{"formula": "rhombohedral K₄Pa₃ZrTe₈", "sg": "R3̄m, No. 166", "xc": "r2SCAN+rVV10", "states at the Fermi level [per eV per atom]": 0.49}
{"formula": "tetragonal Cu₄Au₄Ge", "sg": "I4/mmm, No. 139", "xc": "r²SCAN", "states at the Fermi level [per eV per atom]": 0.28}
{"formula": "trigonal Ag₇Al₂", "sg": "P3̄m1, No. 164", "xc": "r²SCAN", "states at the Fermi level [per eV per atom]": 0.27}
{"formula": "tetragonal ZnAl₄", "sg": "I4/m, No. 87", "xc": "r²SCAN", "states at the Fermi level [per eV per atom]": 0.35}